Simulation summary

Ir3La2MnSi4 (P-4m2); r2SCAN; volume dependence of the magnetic moment, ∂ln m/∂ln V 1.00; bulk modulus 146 GPa
Ir3MnZn2 (Cmmm); r2SCAN; volume dependence of the magnetic moment, ∂ln m/∂ln V 0.88; bulk modulus 232 GPa
BaO18V13 (P-1); r²SCAN+U; volume dependence of the magnetic moment, ∂ln m/∂ln V 0.34; bulk modulus 158 GPa
Ni5PdS8 (F-43m); r2SCAN; volume dependence of the magnetic moment, ∂ln m/∂ln V 11.7; bulk modulus 108 GPa
Cu6MnZn2 (C2/m); r2SCAN; volume dependence of the magnetic moment, ∂ln m/∂ln V 0.39; bulk modulus 138 GPa
NiSr7 (C2/c); r2SCAN; volume dependence of the magnetic moment, ∂ln m/∂ln V -0.88; bulk modulus 13.1 GPa
CoGa5Rh4 (P4/mmm); r2SCAN; volume dependence of the magnetic moment, ∂ln m/∂ln V 1.75; bulk modulus 201 GPa
Bi2CrHf6 (P-62m); r2SCAN; volume dependence of the magnetic moment, ∂ln m/∂ln V 2.03; bulk modulus 104 GPa
GeMn2Ni9 (P4/mmm); r2SCAN; volume dependence of the magnetic moment, ∂ln m/∂ln V 0.61; bulk modulus 194 GPa
CoIr2Nb (Cmcm); r2SCAN; volume dependence of the magnetic moment, ∂ln m/∂ln V 2.77; bulk modulus 275 GPa
CrTi5 (Cmmm); r2SCAN; volume dependence of the magnetic moment, ∂ln m/∂ln V 1.09; bulk modulus 105 GPa
AlB4CrMn2 (Pmmm); r2SCAN; volume dependence of the magnetic moment, ∂ln m/∂ln V 2.22; bulk modulus 146 GPa
CoFe7 (Im-3m); r2SCAN; volume dependence of the magnetic moment, ∂ln m/∂ln V 0.36; bulk modulus 205 GPa
Au3Pd4V (I4/mmm); r2SCAN; volume dependence of the magnetic moment, ∂ln m/∂ln V 1.27; bulk modulus 166 GPa
Ba6CaMg (I4/mmm); r2SCAN; volume dependence of the magnetic moment, ∂ln m/∂ln V 0.12; bulk modulus 9.6 GPa
Sc2SnO (Pnma); r2SCAN; volume dependence of the magnetic moment, ∂ln m/∂ln V 0.23; bulk modulus 79.3 GPa
Ni4Pd3Pt2 (C2/m); r2SCAN; volume dependence of the magnetic moment, ∂ln m/∂ln V 0.53; bulk modulus 192 GPa
Fe4SnZr (F-43m); r2SCAN; volume dependence of the magnetic moment, ∂ln m/∂ln V 0.96; bulk modulus 112 GPa
Tb2Tl (Pmmn); r2SCAN (remark: 4f moments left out); volume dependence of the magnetic moment, ∂ln m/∂ln V 0.17; bulk modulus 57.4 GPa
SrFeRhP2 (I-4m2); r2SCAN; volume dependence of the magnetic moment, ∂ln m/∂ln V 1.12; bulk modulus 73.1 GPa